Calculated properties

r2SCAN+U run on BaTmFe4O7 [C2] (remark: 4f moments left out) finished: highest magnetic moment on any atom = 3.54 Bohr magnetons, volume magnetization μ0M = 0.00 T, magnetic energy difference ΔE = E_other − EFM (lowest-energy other order) = -46 meV per magnetic atom
hybrid DFT (HSE06) run on TlLuTe2 [R-3m] finished: theoretical minimum direct energy gap = 2.07 eV
DFT (LDA) run on GaBAs2 [P-4m2], -1.2% uniaxial strain along [110] (remark: doubtful: the gap is so narrow that the bands may be crossed or inverted) finished: theoretical minimum direct band gap = 0.485 eV
r2SCAN+rVV10 run on CrTe2Cl [Cmcm] finished: magnetic moment per atom = 0.00 μB/atom
DFT (r2SCAN) run on NaTl2BiF6 [Fm-3m] finished: magnetic moment per atom = 0.00 μB/atom
r2SCAN+U run on PbNiPdF6 [Pc] finished: theoretical band-gap energy = 2.07 eV
r2SCAN, with polar phonons by Feynman's polaron run on perovskite sodium metaantimonate [Pnma] finished: mp* (large electron polaron) = 0.673 m₀
PET-OMat-S (machine-learned potential) run on PbGe9 [Imm2] finished: isotropic shear modulus μ (Hill approximation) = 33.73 GPa, isotropic Young's modulus in the Voigt–Reuss–Hill (VRH) scheme = 82.80 GPa
hybrid DFT (HSE06) run on perovskite SrHfS3 [Pnma] finished: theoretical minimum direct energy gap = 1.51 eV
r2SCAN+rVV10 run on RbGeH3 [Cm] finished: mass density = 2.73 g cm⁻³, formation energy ΔEcp relative to the most competing phases = 23 meV atom⁻¹, E_coh per atom = 2.56 eV atom⁻¹
DFT-PBEsol run on t-zirconium(IV) oxide, P = 7.5 GPa finished: softest optical mode frequency at q = 0 (negative if unstable) = 147.2 1/cm, isotropic average of the lattice thermal conductivity tensor at 300 K = 9.193 W m⁻¹ K⁻¹, basal-plane (⊥ c) lattice thermal conductivity at T = 300 K = 10.22 W m⁻¹ K⁻¹, κL,c(300 K) = 7.134 W m⁻¹ K⁻¹, average lattice thermal conductivity of the isotopically pure crystal at 300 K = 9.248 W m⁻¹ K⁻¹; vs measured: ZrO2 (P42/nmc) at ambient pressure: thermal conductivity 2.3 W/(m K) (TZP ceramic); ZrO2 (tetragonal (Y-TZP), P42/nmc) at ambient pressure: thermal conductivity 3 W/(m K) (ceramic, yttria-stabilised); ZrO2 (tetragonal, P42/nmc) at ambient pressure: thermal conductivity 2.5 W/(m K) (ceramic, 293 K, Y2O3-stabilised (Y-TZP))
DFT (r2SCAN) run on LaMg5P4 [P-3m1] finished: mass density = 3.05 g cm⁻³, formation energy ΔEcp relative to the most competing phases = 14 meV atom⁻¹, E_coh per atom = 3.57 eV atom⁻¹, electronic DOS g(EF) = 0.15 per eV per atom